r²SCAN predicts that Fe₄Ni₁₅Cu (space group #123) has an energy above hull of 8 meV/atom, a cohesive energy of 4.71 eV/atom, a states at Fermi level of 0.62 per eV per atom, an unenhanced Sommerfeld coefficient of 29.2 mJ/(mol K²) and a density of 8.97 g/cm³.
r²SCAN gives Pd₈AlGe₂ (space group #71) an energy above hull of 23 meV/atom, a cohesive energy of 4.54 eV/atom, a states at Fermi level of 0.29 per eV per atom, an unenhanced Sommerfeld coefficient of 7.6 mJ/(mol K²) and a density of 10.31 g/cm³.
r²SCAN gives NbRu₃ (space group #139) an energy above hull of 107 meV/atom, a cohesive energy of 6.42 eV/atom, a states at Fermi level of 0.95 per eV per atom, an unenhanced Sommerfeld coefficient of 8.92 mJ/(mol K²) and a density of 11.3 g/cm³.
r²SCAN gives HfFeNi₄ (space group #216) an energy above hull of 86 meV/atom, a cohesive energy of 5.22 eV/atom, a states at Fermi level of 0.42 per eV per atom, an unenhanced Sommerfeld coefficient of 5.94 mJ/(mol K²), a density of 10.48 g/cm³ and a formation energy with spin-orbit coupling of -0.284 eV/atom.
r²SCAN gives LaZr2Pt2 (space group I4/mmm) an energy above hull of 58 meV/atom, a cohesive energy of 6.31 eV/atom, a states at Fermi level of 0.69 per eV per atom, an unenhanced Sommerfeld coefficient of 8.15 mJ/(mol K²), a density of 10.03 g/cm³ and a formation energy with spin-orbit coupling of -0.971 eV/atom.
r²SCAN gives NbVW (space group #67) an energy above hull of 62 meV/atom, a cohesive energy of 6.38 eV/atom, a states at Fermi level of 0.93 per eV per atom, an unenhanced Sommerfeld coefficient of 6.54 mJ/(mol K²), a density of 11.57 g/cm³ and a formation energy with spin-orbit coupling of -0.012 eV/atom.
r²SCAN gives Y₁₀OsAl₃ (space group #194) an energy above hull of 0.0 meV/atom, a cohesive energy of 4.59 eV/atom, a states at Fermi level of 0.76 per eV per atom, an unenhanced Sommerfeld coefficient of 25.2 mJ/(mol K²), a density of 4.99 g/cm³ and a formation energy with spin-orbit coupling of -0.291 eV/atom.
r²SCAN predicts that Ca4AgSnN2 (space group Amm2) has an energy above hull of 39 meV/atom, a cohesive energy of 3.79 eV/atom, a states at Fermi level of 0.24 per eV per atom, an unenhanced Sommerfeld coefficient of 4.48 mJ/(mol K²), a density of 4.05 g/cm³ and a formation energy with spin-orbit coupling of -0.788 eV/atom.
r²SCAN gives U₂MnCo₃Si₄ (space group #115) an energy above hull of 77 meV/atom, a cohesive energy of 5.21 eV/atom, a states at Fermi level of 0.60 per eV per atom, an unenhanced Sommerfeld coefficient of 14.2 mJ/(mol K²), a density of 9.18 g/cm³ and a formation energy with spin-orbit coupling of -0.529 eV/atom.
r²SCAN predicts that Ti₆Pd₅Sb (space group #65) has an energy above hull of 54 meV/atom, a cohesive energy of 4.79 eV/atom, a states at Fermi level of 0.74 per eV per atom, an unenhanced Sommerfeld coefficient of 21.0 mJ/(mol K²), a density of 8.10 g/cm³ and a formation energy with spin-orbit coupling of -0.528 eV/atom.
r²SCAN gives Ba₂AuIn (space group #123) an energy above hull of 86 meV/atom, a cohesive energy of 3.07 eV/atom, a states at Fermi level of 0.54 per eV per atom, an unenhanced Sommerfeld coefficient of 5.08 mJ/(mol K²), a density of 6.88 g/cm³ and a formation energy with spin-orbit coupling of -0.586 eV/atom.
r²SCAN gives YSc₂Mg (space group #71) an energy above hull of 69 meV/atom, a cohesive energy of 3.46 eV/atom, a states at Fermi level of 1.29 per eV per atom, an unenhanced Sommerfeld coefficient of 12.16 mJ/(mol K²) and a density of 3.20 g/cm³.
r²SCAN gives Dy₃Ru₄Si₁₂ (space group #64) an energy above hull of 3 meV/atom, a states at Fermi level of 0.21 per eV per atom, an unenhanced Sommerfeld coefficient of 9.3 mJ/(mol K²) and a density of 6.75 g/cm³.
r²SCAN predicts that WCoPt₁₄ (space group #123) has an energy above hull of 22 meV/atom, a cohesive energy of 5.90 eV/atom, a states at Fermi level of 0.99 per eV per atom, an unenhanced Sommerfeld coefficient of 37.3 mJ/(mol K²), a density of 20.45 g/cm³ and a formation energy with spin-orbit coupling of -0.122 eV/atom.
r²SCAN gives MgPdPt (space group #62) an energy above hull of 57 meV/atom, a cohesive energy of 4.43 eV/atom, a states at Fermi level of 0.35 per eV per atom, an unenhanced Sommerfeld coefficient of 2.46 mJ/(mol K²), a density of 11.62 g/cm³ and a formation energy with spin-orbit coupling of -0.576 eV/atom.
r²SCAN predicts that Zr2Mn3Ru (space group P63/mmc) has an energy above hull of 43 meV/atom, a cohesive energy of 4.84 eV/atom, a states at Fermi level of 0.92 per eV per atom, an unenhanced Sommerfeld coefficient of 13.02 mJ/(mol K²) and a density of 7.63 g/cm³.